Computed values

At the HSE06 + SOC level, electrons in PdSeO4 in C2/c shows a highest power factor over relaxation time (300 K) of 19 ×10¹⁰ W/(m K² s), a highest power factor over relaxation time (600 K) of 27 ×10¹⁰ W/(m K² s) and a highest power factor over relaxation time (900 K) of 29 ×10¹⁰ W/(m K² s). According to r2SCAN, GaZn2Zr2 in No. 127 has a colour CIELAB (L*) of 78, a colour CIELAB (a*) of -3, a colour CIELAB (b*) of 3 and a colour CIELAB (C*) of 4.